compound	symmetry	case	functional	remark	result
KSmIn₂I₆	No. 146	-	r2SCAN+rVV10	-	formation energy -1.15 eV/atom
MgMnRu₂	No. 166	biaxially strained by -1.5% in the (0001) plane	HSE06	-	net magnetic moment μ 0.27 μ_B/atom
GdNiAl₂	No. 63	-	r2SCAN, quasi-harmonic to first order	-	mean linear thermal expansion coefficient at 300 K from r2SCAN 9.52 ×10⁻⁶ K⁻¹; mean linear CTE (300–1000 K, r2SCAN) 10.1 ×10⁻⁶ K⁻¹; r2SCAN-calculated mean Grüneisen constant at 300 K 1.18; thermal pressure coefficient αK_T at 300 K calculated with r²SCAN 2.50 MPa/K; r2SCAN lattice thermal expansion coefficient (1/a)(da/dT) at 300 K 11.9 ×10⁻⁶ K⁻¹; r2SCAN lattice thermal expansion coefficient (1/b)(db/dT) at 300 K 4.4 ×10⁻⁶ K⁻¹
gadolinium orthoferrite perovskite	-	-	RPBE	of the electrons alone, at long wavelengths	refraction index 3.16; birefringence magnitude 0.128
Pd4CuIn3	P4/mmm	Cd substituting for Pd (8-fold site), 1 in 16	LDA	-	DOS near EF (about ±0.4 eV) 0.346 states/eV per atom
SrPt₂Al₉	No. 191	constrained to the SrCo₂Al₉ lattice	HSE06	-	DOS near EF (about ±0.4 eV) 0.266 states/eV per atom
rorisite (CaFCl)	No. 129	biaxially strained by +1.2% in the (001) plane	HSE06	-	calculated min. direct gap 7.285 eV
HfSiTe (hafnium silicon telluride)	No. 139	-	r2SCAN+D4	-	energy barrier for interlayer sliding 5.18 meV/Å^2; sliding barrier ΔE_slide (larger value if there are two inequivalent gaps) 5.18 meV/Å^2
CaMgZn	No. 63	-	r2SCAN	-	Ca 3d partial density of states at the Fermi level per eV per Ca atom 0.79; Zn 3d partial density of states at the Fermi level per eV per Zn atom 0.006
Na₂CoNiO₄	No. 12	+3.6% shear, axes [100] and [010]	PBEsol	-	net magnetic moment μ 0.12 μ_B/atom
C₁₈H₂₆N₂O₁₀P₂	No. 2	-	r2SCAN+rVV10	-	atomic volume 8.8 Å³/atom
BaRh₂GaSn	No. 107	-	r2SCAN	-	single-crystal elastic constant C11 122 GPa; single-crystal elastic constant C12 58.6 GPa; single-crystal elastic constant C13 41.2 GPa; single-crystal elastic constant C33 65.1 GPa; single-crystal elastic constant C44 40.8 GPa; single-crystal elastic constant C66 49.2 GPa
Y₄Co₃Ga₁₆	No. 123	(111) surface plane, NM calculation	r2SCAN	-	WF 3.77 eV
double perovskite Sr₂GdRuO₆	-	-	HSE06	-	calculated bandgap 2.40 eV
NiGa₂O₄ (nickel gallate)	No. 8	-	r2SCAN+U	-	net magnetic moment μ 0.00 μ_B/atom
BaCuGa	No. 198	-	r2SCAN	-	atomic volume 25.6 Å³/atom
Al₃Au₄Sn	No. 229	-	PBEsol	-	DOS near EF (about ±0.2 eV) 0.412 states/eV per atom
SrYPd	P21/c	-	r2SCAN, for the best-conducting or the mean polarisation	above a zero of ε1 at 6.64 eV that is too damped to count	first plasmon energy Ep (best-conducting or mean polarisation) 9.72 eV
Am2O2Br	C2/m	-	r2SCAN	-	Am 6d partial density of states at the Fermi level per eV per Am atom 0.062; Am 5f partial density of states at the Fermi level per eV per Am atom 1.13; O 2p partial density of states at the Fermi level per eV per O atom 0.072; Br 4p partial density of states at the Fermi level per eV per Br atom 0.026
NiRh₃	No. 139	-	PBEsol+DMFT at 600 K with a fixed double counting, paramagnetic	-	DMFT gap in the paramagnetic phase 0.0 eV; mass renormalisation factor within DMFT 1.40; linear specific-heat coefficient γ (DMFT, per f.u.) 24.1 mJ/(mol K²); maximum instantaneous local moment along a single axis (DMFT) 1.30 μB; largest long-time local moment (z component, paramagnetic DMFT) 0.30 μB
SrLu2O4	Fd-3m	temperature: 300	Boltzmann equation in PET-MAD, on a structure that the potential relaxed and DFT didn't	-	mean lattice thermal conductivity κL at 300 K (BTE, machine learning potential) 10.20 W/mK; κph at 300 K along the most thermally conductive direction, from the BTE using a machine learning potential (MLP) 10.20 W/mK; lattice thermal conductivity along the least conductive direction at 300 K (BTE, machine-learned potential) 10.20 W/mK; ratio of κL along the most conductive direction to that along the least conductive at 300 K (Boltzmann transport, ML interatomic potential) 1.00; κL,avg (300 K, isotopically pure, BTE, MLIP) 10.21 W/mK; mean relative phonon linewidth at 300 K (BTE, machine-learning potential) 2.08 %
BiRuSe	No. 14	conduction-band electrons	r2SCAN with spin–orbit coupling	The undoped crystal's own electrons and holes change the coefficient by 10 μV/K or more up to 10¹⁹ per cm³ at 600 K and up to 10²⁰ at 900 K, and the second set's often at heavier doping and lower temperature too. Those values hang on the gap, and on giving electrons and holes the same relaxation time. r2SCAN usually makes a gap too narrow. HSE06 gives these bands a gap of 0.80 eV	absolute Seebeck coefficient S(T = 900 K) at doping level N = 1e+18 cm⁻³ -152 μV/K; absolute Seebeck coefficient S(T = 900 K) at doping level N = 1e+19 cm⁻³ -207 μV/K; absolute Seebeck coefficient S(T = 900 K) at doping level N = 1e+20 cm⁻³ -272 μV/K; absolute Seebeck coefficient S(T = 900 K) at doping level N = 1e+21 cm⁻³ -117 μV/K
LaTa₂Fe₉	No. 166	-	r2SCAN with spin–orbit coupling	-	magnetocrystalline anisotropy constant 1.52 MJ/m³; MAE 0.18 meV per magnetic atom; μ₀H_K 3.0 T; magnetic hardness parameter √(K/(μ₀M_s²)) 1.09; upper bound on (BH)_max 321 kJ/m³; magnetization due to electron spin 1.27 T
Pb₃S₂Se	No. 15	-	GAM	doubtful	average electron effective mass 0.19 m_e
SrMg₂WN₄	No. 31	point defect Mgᵢ[0], 32-site supercell, all Δμ = 0 relative to the elemental phases	MS0	doubtful: it includes the strain energy of another functional's geometry	formation energy E_f 4.59 eV
Ge₃Si₅	No. 115	biaxially strained by +2.4% in the (110) plane	HSE06	-	calculated bandgap 0.73 eV
MgSnBi₂	No. 122	-	PET-OMAD-S (machine-learned potential)	-	lowest zone-center optical phonon frequency (negative if imaginary) 24.05 cm⁻¹
Ta6MoCr	I4/mmm	-	r2SCAN	-	occupation n_5d per Ta atom 4.0; normalized first moment of the occupied Ta 5d projected density of states about EF -1.91 eV; occupation n_4d per Mo atom 5.4; normalized first moment of the occupied Mo 4d projected density of states about EF -2.05 eV; occupation n_3d per Cr atom 5.1; normalized first moment of the occupied Cr 3d projected density of states about EF -1.62 eV
CaFe₂Si₄O₁₂	No. 5	-	r2SCAN+U	-	mean Ca on-site force constant 143 N/m; mean Fe on-site force constant 270 N/m; mean Si on-site force constant 720 N/m; mean O on-site force constant 329 N/m
Ti₃W(PO₄)₆	No. 146	-	r2SCAN	without LO-TO splitting	maximum zone-center phonon frequency (no LO-TO splitting) 1280 cm⁻¹
K₂AgCeBr₆	No. 14	-	r2SCAN+U	-	Bader volume averaged over K sites 22.7 Å^3; Bader volume averaged over Ag sites 20.6 Å^3; Bader volume averaged over Ce sites 21.0 Å^3; Bader volume averaged over Br sites 41.3 Å^3
V₄PtGa	No. 36	-	r2SCAN	-	DOS at EF with SOC 0.65 per eV per atom